Q: What does r2SCAN+rVV10 give for CaBa2As2 (Ibam, #72)?
A: The net magnetic moment is 0.00 μB per formula unit.

Q: What does r2SCAN+U give for Mo3YNd2Ba6O18 (C2/m, #12) (remark: 4f moments left out)?
A: The net magnetic moment is 0.00 μB per formula unit.

Task: estimate the r2SCAN+rVV10 result for ZnCoO4H4 (Cm, #8).
Answer: net magnetic moment 0.00 μB per formula unit

Q: What does r2SCAN+U give for CrBiO3 (R3c, #161)?
A: The net magnetic moment is 0.00 μB per formula unit.